When tetragonal Ba4Zn in I4/mmm is calculated with r2SCAN, the ΔH_f is -0.1 eV/atom.